First-principles data

## SrIn4Ga2 (space group Cmmm)
r²SCAN results
average Sr Bader charge: 1.40 e
average In Bader charge: -0.08 e
average Ga Bader charge: -0.55 e